Calculated properties

crystal & space group & functional & result \\
\hline
ReK₃S₄ & Cmc2₁ & r2SCAN+rVV10 & magnetic moment 0.00 μB per atom \\
Pd₆LaCa₈ & R3̄ & r²SCAN & electric field gradient (EFG) Vzz at lanthanum nuclei 3.90 ×10²¹ V/m²; ηQ(La) 0.00; modulus of the lanthanum nuclear quadrupole coupling e²Qq/h 19.4 MHz; max. NQR freq. (La) 4.16 MHz; electric field gradient (EFG) Vzz at palladium nuclei 7.01 ×10²¹ V/m²; ηQ(Pd) 0.48 \\